First-principles data

Calculations on ZrVSi2 in No. 26 with PET-OMAD-S (machine-learned potential) yield a volume of the conventional unit cell of 121.5 Å³ and a number of atoms in the cell of 8.
With MACE-MPA-0 (machine-learned potential), we obtain for Ir2RhAl3 in No. 65 a volume of the unit cell (12 atoms) of 163.2 Å³ and a volume per atom of 13.60 Å³.
With r2SCANh, we obtain for SnSiO3(SeO4) in P1 a unit cell volume (10 atoms) of 129.4 Å³.
Calculations on MoNb7N8 in Pmmm with PET-OMAD-S (machine-learned potential) yield a unit cell volume of 166.9 Å³ and a number of atoms in the cell of 16.